Simulation summary

V2MoFe (Fm-3m) | HISS | volume of the conventional unit cell 202.5 Å³ | number of formula units Z 4 | volume per atom 12.66 Å³
NdFe2P2 (I4/mmm) | r2SCAN | unit cell volume 162.2 Å³ | number of atoms in the cell 10
Ge2SSe (I4_1/amd) | B3PW91 | unit cell volume 337.8 Å³ | number of formula units Z 4 | volume per atom 21.11 Å³
pyrite-type PtP2 (Pa-3) | r2SCAN | unit-cell volume 187.4 Å³ | number of formula units Z 4
BaEuAg2Cu2Ge4 (C222) | SevenNet-0 (machine-learned potential) | unit-cell volume 418.2 Å³ | number of atoms in the cell 20 | volume per atom 20.91 Å³
VFeCo4Ga2 intermetallic (P4/mmm) | r2SCAN | unit cell volume (8 atoms) 93.44 Å³ | volume per atom 11.68 Å³
Ag2CdSSe3Ti (Amm2) | r2SCAN | cell volume V 826.7 Å³ | number of formula units Z 4
rubidium uranium fluoride RbUF4 (P2_1/m) | r2SCAN | unit cell volume 201.6 Å³ | number of formula units Z 2 | volume per atom 16.80 Å³